Calculated properties

crystal, symmetry, functional, result
α-CsPbI3, -, r2SCAN+rVV10, unit cell volume 246.4 Å³; number of atoms in the cell 5
NdIrAs, I4_1md, SevenNet-l3i5 (machine-learned potential), cell volume 260.8 Å³; number of formula units Z 4
CsCl-type NiGa, -, PW91, cell volume (2 atoms) 24.89 Å³
Au3In4, Cmmm, DFT-r2SCAN, volume of the unit cell (Z = 2) 325.4 Å³